Calculated properties

| Formula | Space group | Theory | Remark | Magnetic moment [μB per formula unit] |
|---|---|---|---|---|
| triclinic Mn2V2O3F9 | P1, no. 1 | PBE+U | another spin order may be lower | 8.99 |
| rhombohedral Ta2TiNaN4 | R-3m, no. 166 | r²SCAN | - | 0.00 |
| triclinic Ti9Fe5O26 | P-1, no. 2 | r2SCAN+U | - | 4.0 |
| orthorhombic Pd5RhTi6 | Immm, no. 71 | r²SCAN | - | 0.00 |
| monoclinic Au2SiTe3 | Cc, no. 9 | r2SCAN+rVV10 | - | 0.00 |
| cubic perovskite cesium magnesium fluoride | - | r²SCAN | - | 0.00 |
| cubic CrKF4 | Fd-3m, no. 227 | PBE+U | another spin order may be lower | 3.0 |
| tetragonal LuOAt | P4/nmm, no. 129 | HSE06+D3 | - | 0.00 |
| tetragonal RaLiSF | P4/nmm, no. 129 | HSE06 | - | 0.00 |
| orthorhombic W2Si | Fddd, no. 70 | PBEsol | - | 0.00 |
| La2WO5(O2) | P-1 | r2SCAN+rVV10 | - | 0.00 |
| W2OsN | P-6m2 | r²SCAN | - | 0.00 |
| tetragonal TlNaTe | P4/nmm, no. 129 | r2SCAN+rVV10 | - | 0.00 |
| monoclinic HgSrNa2Sb2 | P21/m, no. 11 | r2SCAN+rVV10 | - | 0.00 |
| cubic KSbKr2F6 | Fm-3m, no. 225 | r²SCAN | - | 0.00 |
| Co2FeSi | Pm-3m | PBEsol | another spin order may be lower | 4.74 |